r²SCAN run on Cs4Au2O [C2/m] finished: electron DOS mass m_de = 0.56 m_e, effective DOS N_c (T = 300 K) = 1e+19 per cm³, CB1–CB2 separation = 0.82 eV, hole effective mass m_p* = 5.1 m_e, density of states effective mass of holes = 9.5 m_e, effective valence band density of states (300 K) = 7.3e+20 per cm³
r²SCAN+rVV10 run on P63/mmc V2GaC(0001) on R3m InSe(0001) finished: shortest interatomic distance across the interface = 2.39 Å, dipole potential step across the interface = -0.37 eV
r²SCAN+rVV10 shifted to the HSE06 gap run on Cs2Li2CdCl6 [C2/m] finished: zero-frequency electronic refractive index = 1.66, high-frequency dielectric constant ε_∞ = 2.76, real part of the complex refractive index at 589 nm = 1.68, birefringence Δn at long wavelengths = 0.013, birefringence (λ = 589 nm) = 0.014, Abbe value = 45
r²SCAN+rVV10 run on Li2PdBr5 [Cmcm] finished: imaginary part of the dielectric constant due to interband transitions at 3 eV = 2.5, imaginary part of the dielectric constant due to interband transitions at 5 eV = 0.92
LDA run on BiBO3 [P21/c], (100) slab, 12.4 Å film (remark: doubtful: it includes the strain energy of another functional's geometry) finished: surface energy σ = 0.4 J m-2
OFR2 run on Bi4Se3STe2 [Pm] (remark: doubtful: it includes the strain energy of another functional's geometry) finished: mixing enthalpy with respect to R-3m Bi2Se2Te and R-3m Bi2S2Te = 0.414 meV per atom
r²SCAN run on Pd5CuAu6 [Cmmm] finished: imaginary part of the dielectric constant due to interband transitions at 0.5 eV = 28, imaginary part of the dielectric constant due to interband transitions at 0.75 eV = 41, imaginary part of the dielectric constant due to interband transitions at 1 eV = 41, imaginary part of the dielectric constant due to interband transitions at 1.25 eV = 32, imaginary part of the dielectric constant due to interband transitions at 1.5 eV = 25, imaginary part of the dielectric constant due to interband transitions at 2 eV = 15
r²SCAN shifted to the HSE06 gap run on Pb4Ga4GeS12 [P-421c] finished: direct absorption edge (α = 1 μm⁻¹) = 3.25 eV, calculated excess of the optical onset over the energy gap = 0.12 eV, direct absorption edge (α = 10 μm⁻¹) = 3.53 eV, direct optical absorption coefficient α at λ = 589 nm = 0.00 per μm, ideal solar cell efficiency for a 0.5 μm thick absorber with direct absorption only = 2.4 %
r²SCAN+U+rVV10 run on NaScCrCl6 [C2/c] finished: formation energy from the elements = -2.0 eV/atom
r²SCAN+rVV10 run on DyHoCBr2 [P3m1] finished: atomic volume = 23 Å³ per atom
r²SCAN run on CaIrPdGa2 [P4/nmm] finished: Ca 3d partial density of states at the Fermi level per eV per Ca atom = 0.20, Ir 5d partial density of states at the Fermi level per eV per Ir atom = 0.39, Pd 4d partial density of states at the Fermi level per eV per Pd atom = 0.17, Ga 4s partial density of states at the Fermi level per eV per Ga atom = 0.061, Ga 4p partial density of states at the Fermi level per eV per Ga atom = 0.36
r²SCAN run on MgV2O4 [I41/a], O 1s core level, reference: IrO2, in space group 136 finished: binding energy with respect to the top of the valence band = 530.27 eV, XPS chemical shift = 0.27 eV, initial-state contribution to the core-level shift = -1.02 eV, core-hole screening contribution to the binding energy shift = 1.29 eV